DFT results

Compound	Symmetry	System	Method	Remark	Orientationally averaged effective hole mass (harmonic average) [m_e]
CsNaS	No. 129	at 0.5 GPa	DFT-PBEsol	-	1.222
NaBiPI	R3m	-	DFT (LDA)	-	0.424
delafossite CuO₂Y	No. 166	-	DFT-PBEsol	doubtful	1.609
γ-lithium phosphate	-	-	DFT-PBE	doubtful	4.059